DFT results

ordered Hf0.5Zr0.5O2 [#7], pair made of a La substitutional on Zr and a Ti substitutional on Hf (La_{Zr}–Ti_{Hf}), ordered alloy phase
functional: HSE06
E(0/-) - E_VBM: 0.86 eV
E_CBM - E(0/-): 4.72 eV
E(-/2-) - E_VBM: 3.90 eV
E_CBM - E(-/2-): 1.68 eV
E(2-/3-) - E_VBM: 5.30 eV
E_CBM - E(2-/3-): 0.28 eV

10H-SiC [#156], missing C atom (v_{C}), crystallographic site 1a located at 0, 0, 0.48
functional: r2SCAN with HSE06 band edges
E(2+/+) - E_VBM: 1.69 eV
E_CBM - E(2+/+): 1.21 eV
E_CBM - E(+/0): 0.88 eV
E(0/-) - E_VBM: 2.78 eV
E_CBM - E(0/-): 0.12 eV
E(-/2-) - E_VBM: 2.87 eV

Hg2BeTe3 [#36], I substitutional on Te (I_{Te}), 8b site (0.15, 0.19, 0.39)
functional: HSE06
E(+/0) - E_VBM: 1.22 eV
E_CBM - E(+/0): 0.00 eV

alpha-Si3N4, K substitutional on Si (K_{Si}), Wyckoff position 6c at (0.08, 0.51, 0)
functional: HSE06
E(0/-) - E_VBM: 1.23 eV
E_CBM - E(0/-): 4.91 eV
E(-/3-) - E_VBM: 3.39 eV
E_CBM - E(-/3-): 2.74 eV

ZrSiO4 glass, missing O atom (v_{O}), average over sites
functional: HSE06
remark: this method failed its lab check; a learned potential made the glass
E(-/2-) - E_VBM: 5.19 eV
E_CBM - E(-/2-): 0.38 eV
E(2+/0) - E_VBM: 4.04 eV
E_CBM - E(2+/0): 1.53 eV

monoclinic HfO2, pair made of a Ca substitutional on Hf and the F interstitial (Ca_{Hf}–F_{i})
functional: r²SCAN
remark: Ca_Hf–F_i(-1) can rearrange into a lower defect; the host may rearrange around Ca_Hf–F_i(-1); Ca_Hf–F_i can rearrange into a lower defect
E(-/3-) - E_VBM: 1.27 eV

Ag5(PO4)Se [P4/nmm], F on Se's site
functional: HSE06
E(+/0) - E_VBM: 0.42 eV
E_CBM - E(+/0): 0.94 eV
E(0/-) - E_VBM: 0.66 eV
E_CBM - E(0/-): 0.69 eV

La3CuSnSe7 [#173], Sb substitutional on Sn (Sb_{Sn})
functional: HSE06
E(+/0) - E_VBM: 1.23 eV
E_CBM - E(+/0): 0.95 eV
E(0/-) - E_VBM: 1.37 eV
E_CBM - E(0/-): 0.81 eV